Calculated properties

Cd3Zn2Se4Te (Imm2) by r²SCAN+D3(BJ)-ATM+SOC => cell volume (20 atoms) 538.3 Å³
tetragonal lithium germanide (LiGe) (P4_2/mmc) by DFT-r2SCAN => cell volume (Z = 8) 249.4 Å³
Cs2LiAgBrCl3 (Pmm2) by DFT-r2SCAN => cell volume (Z = 1) 252.5 Å³, volume per atom 31.56 Å³
orthorhombic sodium copper mercury sulfide (Na2Cu4Hg2S5) (Fmm2) by DFT-r2SCAN => cell volume 1050 Å³, number of atoms in the cell 52
trigonal titanium tungsten carbide (Ti5WC3) (P3m1) by MACE-MPA-0 (machine-learned potential) => cell volume 116.5 Å³, number of formula units Z 1
tetragonal intermetallic TaMoCo6 (P4/mmm) by PET-OMat-S (machine-learned potential) => cell volume (Z = 1) 94.06 Å³
cubic intermetallic IrAl2 (Fm-3m) by revTPSS => cell volume (Z = 4) 199.8 Å³, volume per atom 16.65 Å³
YCuTe2 (P3m1) by DFT-HSE06 => cell volume (Z = 1) 114.0 Å³
In5O5(OH)Cl4 (P21/m) by optB86b-vdW => cell volume (Z = 2) 554.2 Å³
monoclinic CsH2PO4 (P2_1/m) by DFT-PBEsol => cell volume 231.5 Å³, number of atoms in the cell 16
rhombohedral magnesium nickel iron oxide (MgNiFe4O8) (R3m) by DFT-PBE => cell volume (hexagonal axes, Z = 3) 449.7 Å³
orthorhombic intermetallic RhPt3 (Pmmm) by DFT-PBEsol => cell volume (4 atoms) 58.61 Å³, volume per atom 14.65 Å³
fcc Pt by DFT-PBEsol => cell volume (4 atoms) 60.07 Å³
tetragonal Zn5MgB2N6 (I4/mmm) by MACE-MPA-0 (machine-learned potential) => cell volume 303.4 Å³, number of atoms in the cell 28, volume per atom 10.84 Å³
triclinic ZnCd2MgTeS3 (P1) by DFT-PBEsol => cell volume 198.6 Å³, number of formula units Z 1
tetragonal intermetallic Pd2Cd2Al (I4/mmm) by DFT-r2SCAN => cell volume (Z = 2) 166.5 Å³
rhombohedral Zr2Hf2C3O (R-3m) by DFT-r2SCAN => cell volume (hexagonal axes) 302.2 Å³, number of formula units Z 3
orthorhombic strontium silver germanide (Sr3Ag4Ge4) (Immm) by DFT-r2SCAN => cell volume (Z = 2) 524.7 Å³
monoclinic barium gallium iodide (Ba3GaI2) (C2/m) by r²SCAN+rVV10 => cell volume (Z = 4) 1048 Å³
rhombohedral calcium iridium oxide (CaIrO3) (R-3) by DFT-r2SCAN => cell volume (hexagonal axes, 30 atoms) 379.0 Å³
tetragonal rubidium tin bromide (RbSn2Br5) (I4/mcm) by LAK => cell volume 1111 Å³, number of atoms in the cell 32, volume per atom 34.71 Å³
monoclinic ScBrI2 (P2_1/m) by r²SCAN+D3(BJ) => cell volume (8 atoms) 302.5 Å³, volume per atom 37.81 Å³
trigonal gallium rhodium telluride (GaRh3Te6) (P-31m) by DFT-r2SCAN => cell volume (Z = 1) 237.8 Å³
cubic InAgRbCsCl6 (F-43m) by PBE+D3(BJ) => cell volume 1142 Å³, number of formula units Z 4
1T-NbSe2 (P-3m1) by r²SCAN+rVV10 => cell volume (Z = 1) 66.09 Å³, volume per atom 22.03 Å³
cubic GaCa6SbO2 (Fm-3m) by DFT-r2SCAN => cell volume (40 atoms) 871.2 Å³
Cs4Mg2SnSi (Amm2) by LAK => cell volume 732.8 Å³, number of atoms in the cell 16
orthorhombic ordered Ga0.75Al0.25P (Amm2) by PET-OMAD-S (machine-learned potential) => cell volume (16 atoms) 323.2 Å³
GeSi7 (C2/m) by AM05 => cell volume 352.8 Å³, number of atoms in the cell 16
trigonal titanium tantalum tungsten nitride (Ti2TaW2N5) (P3m1) by DFT (LDA) => cell volume 97.87 Å³, number of formula units Z 1, volume per atom 9.787 Å³
MoAg (Pmma) by vdW-DF => cell volume (4 atoms) 69.58 Å³
stannite-type HgCu2GeTe4 by DFT-PBEsol => cell volume 447.4 Å³, number of formula units Z 2